Simulation summary

r²SCAN with HSE06 band edges predicts that a Se-on-S antisite (SeS) in monoclinic ordered AgBSe0.5S1.5 (space group C2) (Wyckoff site 2b, x = 0, y = 0.3, z = 0.5, growth conditions minimizing the defect formation energy) has a formation energy for E_F in the middle of the band gap of -0.05 eV. r²SCAN+rVV10 with HSE06 band edges gives a Te-on-Cd antisite (TeCd) in orthorhombic ordered Mg0.5Cd0.5Te (space group Pmn21) (at the chemical potential limit most favorable to the defect) a formation energy for E_F in the middle of the band gap of 1.58 eV. r²SCAN with HSE06 band edges gives B at the Si position (BSi) in triclinic Fe3Al2Si3 (space group P-1) (most favourable growth environment for this defect, position 2i, (x, y, z) = (0.28, 0.04, 0.53)) (remark: further charges may be stable) a formation energy for E_F in the middle of the band gap of 0.63 eV. r²SCAN+rVV10 with HSE06 band edges gives Zn vacancy in C10H10N2S6Zn (space group C2/c) (in equilibrium with the phases into which the crystal would decompose) (remark: further charges may be stable) a formation energy for E_F in the middle of the band gap of 0.86 eV. r²SCAN with HSE06 band edges predicts that Er on Cu's site in CuMg2AlSe4 (space group I-42m) (in the growth that favours it most) has a formation energy for E_F in the middle of the band gap of 2.59 eV. r²SCAN with HSE06 band edges gives a Sb vacancy (VSb) in cubic K2AgSb3O9 (space group Pn-3) (at the chemical potential limit most favorable to the defect) a formation energy for E_F in the middle of the band gap of 7.48 eV. r²SCAN with HSE06 band edges gives S vacancy in SrS3 (space group P-421m) (site 4e at 0.18 0.68 0.47, in the growth that favours it most) (remark: further charges may be stable) a formation energy for E_F in the middle of the band gap of 0.86 eV. r²SCAN with HSE06 band edges gives H at the N position (HN) in alpha-trisilicon tetranitride (2a (0, 0, 0.29), allowed μ_i giving the lowest defect ΔH_f) (remark: further charges may be stable) a formation energy for E_F in the middle of the band gap of 3.81 eV. r²SCAN+rVV10 with HSE06 band edges predicts that Pr at the Cd position (PrCd) in rhombohedral CdInSbTe (space group R3m) (at the chemical potential limit most favorable to the defect) has a formation energy for E_F in the middle of the band gap of 1.50 eV. r²SCAN with HSE06 band edges gives O at the P position (OP) in chalcopyrite In0.5Ga0.5P (space group I-42d) (at the chemical potential limit most favorable to the defect) (remark: further charges may be stable) a formation energy for E_F in the middle of the band gap of 1.88 eV. r²SCAN+rVV10 with HSE06 band edges gives a Mg-on-Cd antisite (MgCd) in tetragonal ordered Mg0.2Cd0.8S (space group I-4) (at the chemical potential limit most favorable to the defect) a formation energy for E_F in the middle of the band gap of 0.08 eV. r²SCAN with HSE06 band edges gives a S-on-Bi antisite (SBi) in trigonal Bi2In4S9 (space group P-3c1) (at the chemical potential limit most favorable to the defect) a formation energy for E_F in the middle of the band gap of 1.39 eV.